Simulation summary

crystal, space group, method, result
BaIn₃Bi₂, No. 12, r2SCAN meta-GGA, volume of the conventional unit cell (Z = 4) 802.0 Å³
B₄C, No. 1, r2SCAN meta-GGA, volume of the conventional unit cell 525.0 Å³; number of formula units Z 14
Ta₅Ru₃, No. 123, MACE-MPA-0 (machine-learned potential), volume of the conventional unit cell 131.4 Å³; number of atoms in the cell 8
Rb₃Pr₂AcTe₆, No. 12, r2SCAN+rVV10, volume of the conventional unit cell 974.6 Å³; number of formula units Z 2